According to r2SCAN+U, CsTlPuO4 (Imma) has an energy above hull of 116 meV/atom and a density of 7.12 g/cm³.